orthorhombic Cs2GeP2 in Ibam, #72
functional: r2SCAN+rVV10 shifted to the HSE06 gap
refractive index n_a at 589 nm: 2.50
refractive index at 589 nm for light polarized along b: 2.55
index of refraction along c at a wavelength of 589 nm: 2.91

triclinic Ta10NiIr in P-1, #2
functional: r2SCAN
electronic density of states near the Fermi level (within about 0.4 eV): 0.719 states/eV per atom
highest Γ-point phonon frequency of the simulation cell: 195.2 cm^-1